Computed values

Re<sub>2</sub>O<sub>7</sub> [P2<sub>1</sub>2<sub>1</sub>2<sub>1</sub>] by r2SCAN+rVV10 -> atomisation energy per atom 5.64 eV per atom; vs measured: cohesive energy 5.2299 eV per atom (rhombic, 0 K)